First-principles data

Crystal & Space group & Theory & Formation energy per atom [eV atom⁻¹] \\
\hline
Ti$_{3}$Pt$_{3}$Al$_{2}$ & P6$_{3}$/mcm, no. 193 & r2SCAN meta-GGA & -1.0 \\
BaTiV$_{2}$O$_{8}$ & P$\bar{3}$m1, no. 164 & r2SCAN meta-GGA & -3.0 \\
Ti$_{5}$MoN$_{6}$ & C2/m, no. 12 & r2SCAN meta-GGA & -1.7 \\
RbMnCr$_{2}$O$_{8}$ & P$\bar{1}$, no. 2 & r2SCAN+U & -1.9 \\